Computed values

When cryolithionite (Na3Li3Al2F12) is calculated with r2SCAN+rVV10, the unit cell volume is 1715 Å³ and the number of formula units Z is 8.
When monoclinic ZrHfSiGe in Pm is calculated with PET-MAD-S 1.6 (machine-learned potential), the cell volume V is 142.7 Å³, the number of atoms in the cell is 8 and the volume per atom is 17.84 Å³.
We ran r2SCAN meta-GGA on cubic PtAlGe in F-43m and found that its cell volume V (12 atoms) is 208.1 Å³.
We ran DFT (PBE) on orthorhombic HfZr2NbS8 in Pmm2 and found that its conventional cell volume is 243.3 Å³, its number of formula units Z is 1 and its volume per atom is 20.27 Å³.
We ran DFT (PBEsol) on tetragonal SrZrPd2 in P4/mmm and found that its unit cell volume (Z = 1) is 85.73 Å³ and its volume per atom is 21.43 Å³.
When monoclinic Nb2MoSe8 in C2/m is calculated with DFT (PBEsol), the cell volume V is 634.3 Å³ and the number of formula units Z is 2.
We ran r2SCAN+U on monoclinic Co2MnFe2TiO8 in C2/m and found that its volume of the unit cell is 308.6 Å³ and its number of formula units Z is 2.
When orthorhombic RbLi2Br3 in Immm is calculated with PET-OMAD-S+D3(BJ) (machine-learned potential), the unit cell volume is 301.3 Å³ and the number of formula units Z is 2.
When orthorhombic WNbC2 in Pmm2 is calculated with PET-MAD-S 1.6 (machine-learned potential), the unit cell volume is 44.43 Å³ and the number of atoms in the cell is 4.
When tetragonal AgZnIn4 in P4/mmm is calculated with r2SCAN meta-GGA, the conventional cell volume (Z = 1) is 141.9 Å³ and the volume per atom is 23.65 Å³.
When monoclinic ScGa2AlO6 in Cm is calculated with DFT-LDA, the unit-cell volume is 208.9 Å³ and the number of atoms in the cell is 20.
When Ti4As4TeSe3 in C2 is calculated with DFT (PBEsol) (remark: doubtful: it relaxed to a cell whose proportions differ from the given one's by over 8%), the unit cell volume is 430.4 Å³, the number of formula units Z is 2 and the volume per atom is 17.93 Å³.
We ran MACE-MPA-0 (machine-learned potential) on tetragonal Li2MnCoAs2 in P-4m2 and found that its unit-cell volume is 90.22 Å³ and its number of formula units Z is 1.
We ran DFT (PBEsol) on Sc2Co in P6222 and found that its unit cell volume is 319.5 Å³, its number of atoms in the cell is 18 and its volume per atom is 17.75 Å³.
We ran HSE06 hybrid DFT on orthorhombic Zr4N3 in Cmmm and found that its unit cell volume is 191.0 Å³, its number of atoms in the cell is 14 and its volume per atom is 13.64 Å³.
We ran r2SCAN+rVV10 on trigonal Hg2InNbF6 in P3 and found that its cell volume V (10 atoms) is 179.3 Å³.
When monoclinic Y2H2Te3Se in Pm is calculated with r2SCAN+D3(BJ), the unit-cell volume (Z = 1) is 225.4 Å³.
We ran rev-vdW-DF2 on trigonal HfSn3Te8 in P-3m1 and found that its cell volume V is 390.4 Å³, its number of formula units Z is 1 and its volume per atom is 32.53 Å³.
We ran r2SCAN meta-GGA on orthorhombic La2Rh2H5 in Imma and found that its unit cell volume is 428.4 Å³ and its number of atoms in the cell is 36.
We ran vdW-DF2 on orthorhombic CaAg3Si2 in Cmmm and found that its unit cell volume (Z = 2) is 255.0 Å³.
When tetragonal Sr2TiRuO6 in I4/m is calculated with SevenNet-0 (machine-learned potential), the volume of the conventional unit cell (20 atoms) is 247.3 Å³.
When monoclinic SrSe2 in C2/c is calculated with DFT (PBEsol), the unit cell volume is 336.2 Å³ and the number of formula units Z is 4.
We ran DFT-LDA on Heusler LiNi2Ge in Fm-3m and found that its volume of the conventional unit cell is 171.1 Å³ and its number of atoms in the cell is 16.
We ran r2SCAN meta-GGA on monoclinic NiAgIn2 in P21/m and found that its cell volume (Z = 2) is 147.0 Å³.
We ran PET-OMat-S (machine-learned potential) on hexagonal NaBC in P-6m2 and found that its conventional cell volume is 28.94 Å³ and its number of atoms in the cell is 3.
We ran r2SCAN meta-GGA on tetragonal ZnFe2Te4 in I-42m and found that its unit cell volume (14 atoms) is 417.8 Å³.
When orthorhombic Mg2Be3S4Se in Imm2 is calculated with HSE06 hybrid DFT, the unit cell volume is 358.0 Å³, the number of atoms in the cell is 20 and the volume per atom is 17.90 Å³.
We ran HSE06 hybrid DFT on cubic K2MoO4 (potassium molybdate) in Fd-3m and found that its cell volume V (Z = 8) is 997.6 Å³.
We ran r2SCAN meta-GGA on monoclinic RbTl2Cr3Se6 in C2/m and found that its unit cell volume is 575.5 Å³, its number of formula units Z is 2 and its volume per atom is 23.98 Å³.
We ran DFT (PBEsol) on tetragonal Ga4Si2TeSe in I-4 and found that its volume of the unit cell is 392.8 Å³, its number of atoms in the cell is 16 and its volume per atom is 24.55 Å³.
We ran rev-vdW-DF2 on monoclinic CdMn2Br6 in C2/m and found that its cell volume V is 494.7 Å³ and its number of atoms in the cell is 18.
We ran PET-OMat-S (machine-learned potential) on tetragonal PdAgAl4 in P4/mmm and found that its cell volume V is 111.0 Å³, its number of formula units Z is 1 and its volume per atom is 18.49 Å³.